Computed values

Mn5Ni3Li4O16 (space group P2/m) by HSE06 => HSE06-calculated position of the strongest infrared absorption line 436 cm⁻¹, maximum IR mode intensity calculated with HSE06 5673 km/mol per formula unit, total IR intensity per unit volume (HSE06) 86.09 km/mol per Å³, strongest IR line intensity normalized to the sum of all IR intensities, calculated with HSE06 25 %, HSE06 maximum zone-center phonon frequency without the non-analytical term correction 683 cm⁻¹